Calculated properties

| formula | symmetry | functional | result |
|---|---|---|---|
| TiMn2 Laves phase | - | r²SCAN | Ti c-axis RMS displacement at 298 K 0.066 angstrom; u_rms of Ti perpendicular to c at 298 K 0.069 angstrom; Mn c-axis RMS displacement at 298 K 0.073 angstrom; u_rms of Mn perpendicular to c at 298 K 0.064 angstrom |
| NaLi2AsO4 | Pmn21 | r²SCAN | rms displacement of As along the a axis at 298 K 0.072 angstrom; r.m.s. amplitude of vibration of arsenic parallel to the b axis at 298 K 0.083 angstrom; As c-axis RMS displacement at 298 K 0.079 angstrom; rms displacement of O along the a axis at 298 K 0.092 angstrom; r.m.s. amplitude of vibration of oxygen parallel to the b axis at 298 K 0.106 angstrom; O c-axis RMS displacement at 298 K 0.101 angstrom |
| Ni(VO)2(PO4)2 | P21/c | r2SCAN+U | rms displacement of Ni along the a axis at 298 K 0.071 angstrom; r.m.s. amplitude of vibration of nickel parallel to the b axis at 298 K 0.066 angstrom; Ni c-axis RMS displacement at 298 K 0.074 angstrom; rms displacement of V along the a axis at 298 K 0.060 angstrom; r.m.s. amplitude of vibration of vanadium parallel to the b axis at 298 K 0.063 angstrom; V c-axis RMS displacement at 298 K 0.067 angstrom |
| K(HF)(H2PO4) | P21/c | r²SCAN | rms displacement of F along the a axis at 298 K 0.194 angstrom; r.m.s. amplitude of vibration of fluorine parallel to the b axis at 298 K 0.188 angstrom; F c-axis RMS displacement at 298 K 0.192 angstrom |
| ZnInAlTe2Se2 | P1 | r2SCAN+rVV10 | rms displacement of Se along the a axis at 298 K 0.107 angstrom; r.m.s. amplitude of vibration of selenium parallel to the b axis at 298 K 0.110 angstrom; Se c-axis RMS displacement at 298 K 0.107 angstrom |
| ZrTa(PO4)3 | R3c | r²SCAN | Zr c-axis RMS displacement at 298 K 0.072 angstrom; u_rms of Zr perpendicular to c at 298 K 0.067 angstrom; Ta c-axis RMS displacement at 298 K 0.066 angstrom; u_rms of Ta perpendicular to c at 298 K 0.061 angstrom; P c-axis RMS displacement at 298 K 0.080 angstrom; u_rms of P perpendicular to c at 298 K 0.072 angstrom |
| monoclinic Cu2SiS3 | - | r²SCAN | rms displacement of Cu along the a axis at 298 K 0.122 angstrom; r.m.s. amplitude of vibration of copper parallel to the b axis at 298 K 0.122 angstrom; Cu c-axis RMS displacement at 298 K 0.113 angstrom; rms displacement of Si along the a axis at 298 K 0.083 angstrom; r.m.s. amplitude of vibration of silicon parallel to the b axis at 298 K 0.081 angstrom; Si c-axis RMS displacement at 298 K 0.082 angstrom |
| Cu2MgSiS4 | Pmn21 | r²SCAN | rms displacement of Cu along the a axis at 298 K 0.124 angstrom; r.m.s. amplitude of vibration of copper parallel to the b axis at 298 K 0.125 angstrom; Cu c-axis RMS displacement at 298 K 0.115 angstrom; rms displacement of Mg along the a axis at 298 K 0.108 angstrom; r.m.s. amplitude of vibration of magnesium parallel to the b axis at 298 K 0.116 angstrom; Mg c-axis RMS displacement at 298 K 0.112 angstrom |